Computed values

formula; space group; functional; result
Ag1 Cl6 Fr2 In1; Fm3̄m; r2SCAN+rVV10; "nearest neighbours (In–Cl) 2.53 Å; nearest neighbours (Ag–Cl) 2.71 Å; nearest neighbours (Fr–Cl) 3.71 Å"
Al12 Cu1 Mg16; Cm; DFT-r2SCAN; "nearest neighbours (Cu–Al) 2.56 Å; nearest neighbours (Al–Al) 2.65 Å; nearest neighbours (Mg–Cu) 2.80 Å; nearest neighbours (Mg–Al) 2.83 Å; nearest neighbours (Mg–Mg) 2.99 Å"
Bi1 Cs1 K2; Fm3̄m; r2SCAN+rVV10; "nearest neighbours (Cs–K) 3.76 Å; nearest neighbours (K–Bi) 3.76 Å"
C₁₅H₁₅CuNO₅; P2₁; r2SCAN+rVV10; "nearest neighbours (H–O) 0.98 Å; nearest neighbours (H–C) 1.08 Å; nearest neighbours (C–O) 1.25 Å; nearest neighbours (N–C) 1.29 Å; nearest neighbours (C–C) 1.38 Å; nearest neighbours (N–Cu) 1.90 Å"
RaAgAmS3; C2/m; r2SCAN+rVV10; "nearest neighbours (Ag–S) 2.63 Å; nearest neighbours (Am–S) 2.79 Å; nearest neighbours (Ra–S) 3.14 Å"
Ba3MnMo2O9; C2; r2SCAN+U; "nearest neighbours (Mo–O) 1.87 Å; nearest neighbours (Mn–O) 2.13 Å; nearest neighbours (Ba–O) 2.82 Å"
BaTb2O4; Pnma; DFT-r2SCAN; "nearest neighbours (Tb–O) 2.26 Å; nearest neighbours (Ba–O) 2.72 Å"
lanthanum diselenide (LaSe₂); P4/nmm; r2SCAN+rVV10; "nearest neighbours (Se–Se) 2.98 Å; nearest neighbours (La–Se) 3.08 Å"
Ag1 Ba8 Rh3; R3̄m; r2SCAN+rVV10; "nearest neighbours (Ba–Rh) 3.03 Å; nearest neighbours (Ba–Ag) 3.26 Å"
magnesium niobate (MgNb₂O₆); P2₁/c; DFT-r2SCAN; "nearest neighbours (Nb–O) 1.87 Å; nearest neighbours (Mg–O) 1.99 Å"
Br8 Li1 Na1 Pu2; P2/m; r2SCAN+U; "nearest neighbours (Li–Br) 2.75 Å; nearest neighbours (Pu–Br) 2.84 Å; nearest neighbours (Na–Br) 2.94 Å"
Ti5NbAl6; Immm; DFT-r2SCAN; "nearest neighbours (Al–Al) 2.80 Å; nearest neighbours (Ti–Nb) 2.81 Å; nearest neighbours (Ti–Ti) 2.81 Å"
B2 Fe1 Rh5 Zn2; P4/mbm; DFT-r2SCAN; "nearest neighbours (Rh–B) 2.12 Å; nearest neighbours (Fe–Rh) 2.53 Å; nearest neighbours (Zn–B) 2.57 Å"
Ir1 La1 O6 Sc1; P3̄1c; DFT-r2SCAN; "nearest neighbours (Ir–O) 1.93 Å; nearest neighbours (Sc–O) 2.09 Å; nearest neighbours (La–O) 2.44 Å"
indium dibromide (InBr₂); Pnna; r2SCAN+rVV10; nearest neighbours (In–Br) 2.52 Å
Al1 Ga2 Ni5; I4/mmm; DFT-r2SCAN; "nearest neighbours (Ni–Ga) 2.45 Å; nearest neighbours (Ni–Al) 2.50 Å; nearest neighbours (Ni–Ni) 2.50 Å"
Fe5 P3 Zr1; Pnma; DFT-r2SCAN; "nearest neighbours (Fe–P) 2.19 Å; nearest neighbours (Zr–P) 2.76 Å"
Pt4 Sc3 Si4; Immm; DFT-r2SCAN; "nearest neighbours (Pt–Si) 2.37 Å; nearest neighbours (Sc–Si) 2.82 Å"
B12 Cu2 Na2 O21; C2/c; DFT-r2SCAN; "nearest neighbours (B–O) 1.35 Å; nearest neighbours (Cu–O) 1.95 Å; nearest neighbours (Na–O) 2.34 Å"
Au5 Li6 Zn1; C2/m; DFT-r2SCAN; "nearest neighbours (Li–Au) 2.66 Å; nearest neighbours (Li–Zn) 2.73 Å"
CrTaSe5; P21/m; r2SCAN+rVV10; "nearest neighbours (Se–Se) 2.40 Å; nearest neighbours (Cr–Se) 2.47 Å; nearest neighbours (Ta–Se) 2.63 Å"
As2 O7 V1 Zn1; P2₁/c; r2SCAN+U; "nearest neighbours (V–O) 1.65 Å; nearest neighbours (As–O) 1.67 Å; nearest neighbours (Zn–O) 1.95 Å"
Ga4 In1 Ni1; P2₁/m; DFT-r2SCAN; "nearest neighbours (Ni–Ga) 2.38 Å; nearest neighbours (Ni–In) 2.64 Å; nearest neighbours (Ga–Ga) 2.68 Å"
Rb2BaU2O7; I4/mmm; r2SCAN+U; "nearest neighbours (U–O) 1.98 Å; nearest neighbours (Rb–O) 2.84 Å; nearest neighbours (Ba–O) 2.95 Å"